Simulation summary

With DFT-r2SCAN, we obtain for Ca3Zn8Al3 (Immm) a Fermi-level DOS projected onto Ca 3d orbitals (per eV per Ca atom) of 0.56, a Fermi-level DOS projected onto Zn 3d orbitals (per eV per Zn atom) of 0.008 and a Fermi-level DOS projected onto Al 3p orbitals (per eV per Al atom) of 0.30. With DFT-r2SCAN, we obtain for Co1 Ga10 La2 (I4/mmm) a Fermi-level DOS projected onto La 5d orbitals (per eV per La atom) of 0.25, a Fermi-level DOS projected onto La 4f orbitals (per eV per La atom) of 0.11, a Fermi-level DOS projected onto Co 3d orbitals (per eV per Co atom) of 0.53, a Fermi-level DOS projected onto Ga 4s orbitals (per eV per Ga atom) of 0.040 and a Fermi-level DOS projected onto Ga 4p orbitals (per eV per Ga atom) of 0.18. Calculations on Ba1 Mg1 (Imma) with DFT-r2SCAN yield a Fermi-level DOS projected onto Ba 5d orbitals (per eV per Ba atom) of 1.42. Calculations on Au1 Dy1 In1 (P-62m) with DFT-r2SCAN yield a Fermi-level DOS projected onto Dy 5d orbitals (per eV per Dy atom) of 0.51, a Fermi-level DOS projected onto Au 5d orbitals (per eV per Au atom) of 0.054, a Fermi-level DOS projected onto In 5s orbitals (per eV per In atom) of 0.023 and a Fermi-level DOS projected onto In 5p orbitals (per eV per In atom) of 0.26.